DFT results

We ran r²SCAN+rVV10 on darapskite (Na₃(NO₃)(SO₄)·H₂O) and found that its hole effective mass along the a axis is 18 m_e and its effective mass of holes in the b direction is 22 m_e.
When K₂CeSb₂S₆ (space group C2/m) is calculated with r²SCAN+rVV10, the hole effective mass along the a axis is 0.82 m_e, the effective mass of holes in the b direction is 0.97 m_e and the hole effective mass perpendicular to the ab plane is 9.0 m_e.